Computed values

BaMnS₂ [Cmcm, #63], (100) facet, BaMnS₂ termination above BaMnS₂ by r2SCAN+rVV10 → on-site magnetic moment μ of the outermost Mn atoms 3.85 Bohr magnetons
TaV2O6 [P42/mnm], (001) surface, ending in VO2 over TaO2 by r²SCAN → on-site magnetic moment μ of the outermost V atoms 0.97 Bohr magnetons
cesium tetrabromomanganate(II) [Pnma, #62], (001) facet, Cs termination above 2 Br by r2SCAN+U+rVV10 → on-site magnetic moment μ of the outermost Mn atoms 4.39 Bohr magnetons
Co₃Ga₂Ge [Cmmm, #65], (110) facet, half a layer of Ge termination above Co by r²SCAN → on-site magnetic moment μ of the outermost Co atoms 1.54 Bohr magnetons
B2 CoGa [Pm-3m], (111) surface, ending in half a plane of Co over Ga by r²SCAN → on-site magnetic moment μ of the outermost Co atoms 1.85 Bohr magnetons
Cu[B(OH)4]Cl [P4/n], (102) surface, ending in half a plane of H over O (out of OH), half a plane of Cu2O2H2Cl2, H (out of OH), BO, O, half a plane of H and 2 H by r²SCAN → on-site magnetic moment μ of the outermost Cu atoms 0.67 Bohr magnetons
CaIrO3-type ferric oxide, (011) facet, O termination above O and O by r2SCAN+U → on-site magnetic moment μ of the outermost Fe atoms 3.84 Bohr magnetons
SrCoRuO₆ [P312, #149], (11-20) facet, 2 O termination above O by r2SCAN+U → on-site magnetic moment μ of the outermost Ru atoms 0.01 Bohr magnetons
GdTi₆Sn₄ [R-3m, #166], (0001) facet, Sn termination above 3 Ti by r²SCAN → on-site magnetic moment μ of the outermost Ti atoms 1.15 Bohr magnetons, on-site magnetic moment μ of the outermost Gd atoms 7.15 Bohr magnetons
ZrFeSi [Pnma, #62], (001) facet, Zr termination above Si by r²SCAN → on-site magnetic moment μ of the outermost Fe atoms 2.67 Bohr magnetons
Sr₂CoN₂ [I4/mmm, #139], (101) facet, Sr termination above N by r²SCAN → on-site magnetic moment μ of the outermost Co atoms 2.05 Bohr magnetons
gamma-CoV2O6 [P-1], (100) surface, ending in 2 O over O, 2 V and 2 O by r2SCAN+U → on-site magnetic moment μ of the outermost Co atoms 2.51 Bohr magnetons
MnCoGa₂ [P4/mmm, #123], (100) facet, half a layer of Ga termination above MnCo by r²SCAN → on-site magnetic moment μ of the outermost Mn atoms 3.76 Bohr magnetons, on-site magnetic moment μ of the outermost Co atoms 1.36 Bohr magnetons
Pr₂Co₂I [P6₃/mmc, #194], (10-10) facet, half a layer of Pr termination above Co₂I by r2SCAN+rVV10 (remark: 4f moments left out) → on-site magnetic moment μ of the outermost Co atoms 1.42 Bohr magnetons